Computed values

* La/Si(3 ML)/GaP(110): PBEsol log10 of the density of mid-gap states 13.49 per eV and cm², work of separation 2.80 J/m²